Simulation summary

We ran DFT-r2SCAN on BaMg5Si3 (Cmcm) and found that its vibrational entropy (50 K) is 25.2 J/(mol K), its vibrational entropy (100 K) is 81.9 J/(mol K), its vibrational entropy (200 K) is 189.0 J/(mol K), its vibrational entropy (298 K) is 267.3 J/(mol K), its vibrational entropy (600 K) is 416.7 J/(mol K) and its vibrational entropy (1000 K) is 530.1 J/(mol K).

When CaP (P-62m) is calculated with DFT-r2SCAN, the vibrational entropy (50 K) is 2.8 J/(mol K), the vibrational entropy (100 K) is 14.2 J/(mol K), the vibrational entropy (200 K) is 37.6 J/(mol K), the vibrational entropy (298 K) is 55.0 J/(mol K), the vibrational entropy (600 K) is 88.2 J/(mol K) and the vibrational entropy (1000 K) is 113.2 J/(mol K).

When LiPdAl2 (Fm-3m) is calculated with DFT-r2SCAN, the vibrational entropy (50 K) is 6.0 J/(mol K), the vibrational entropy (100 K) is 24.4 J/(mol K), the vibrational entropy (200 K) is 65.2 J/(mol K), the vibrational entropy (298 K) is 97.2 J/(mol K), the vibrational entropy (600 K) is 161.6 J/(mol K) and the vibrational entropy (1000 K) is 211.2 J/(mol K).

We ran DFT-r2SCAN on AgSc(SO4)2 (C2/m) and found that its vibrational entropy (50 K) is 36 J/(mol K), its vibrational entropy (100 K) is 88 J/(mol K), its vibrational entropy (200 K) is 178 J/(mol K), its vibrational entropy (298 K) is 248 J/(mol K), its vibrational entropy (600 K) is 409 J/(mol K) and its vibrational entropy (1000 K) is 547 J/(mol K).